r²SCAN gives CaTe (P63/mmc, hexagonal) (pressure 1.5 GPa, wurtzite (B4) input structure) an ε(0) of 7.5.